First-principles data

intermetallic Pd₂CoAu in No. 123
functional: PBEsol
elastic constant C12: 126.3 GPa
elastic constant C13: 171.3 GPa
elastic constant C33: 244.9 GPa
elastic constant C44: 86.57 GPa
largest spin moment on one atom: 2.054 μB
Poisson's ratio (Hill average): 0.351